Computed values

According to DFT-r2SCAN, Na2IrF6 [P42/mnm] has an average Bader volume per Na atom of 8.2 Å³, an average Bader volume per Ir atom of 12.3 Å³ and an average Bader volume per F atom of 16.0 Å³.

According to r²SCAN+U, BeMo2O4 [No. 227] has a mass density of 5.82 g cm⁻³.

At the r²SCAN+rVV10 level, rhombohedral PdCoO2(0001)/α-SnWO4(100), lattice match 2 (remark: this method failed a lab check: work of separation) shows a work of separation per unit area of 2.10 J/m^2.

According to DFT-r2SCAN, MnFe4 [No. 69] has a V/N of 12.1 Å³ per atom.

According to r²SCAN + spin-orbit coupling, hole transport in RbBF4 (rubidium tetrafluoroborate) [No. 62] (remark: The holes are so heavy that they may hop rather than move in bands, which the calculation assumes) has an absolute Seebeck coefficient S(T = 300 K) at doping level N = 1e+18 cm⁻³ of 894 μV K⁻¹, an absolute Seebeck coefficient S(T = 300 K) at doping level N = 1e+19 cm⁻³ of 695 μV K⁻¹, an absolute Seebeck coefficient S(T = 300 K) at doping level N = 1e+20 cm⁻³ of 497 μV K⁻¹ and an absolute Seebeck coefficient S(T = 300 K) at doping level N = 1e+21 cm⁻³ of 299 μV K⁻¹.

At the MACE-MPA-0 (machine-learned potential) level, AgBi3S6 [No. 2] shows a lowest ω_opt(Γ) (< 0 if imaginary) of 28.34 cm-1.

According to PET-OMAD-S+D3(BJ) (machine-learned potential), PSeCl [No. 160] has a lowest ω_opt(Γ) (< 0 if imaginary) of 123.7 cm-1.

At the DFT-r2SCAN level, La2HfSe5 [No. 62] shows a dE_g/dP of -6.3 meV/GPa, a computed change in band gap per unit volumetric strain of 0.41 eV, a computed rate of change of the minimum vertical gap with the natural logarithm of volume of 0.41 eV and a modulus of hydrostatic compression of 65.8 GPa.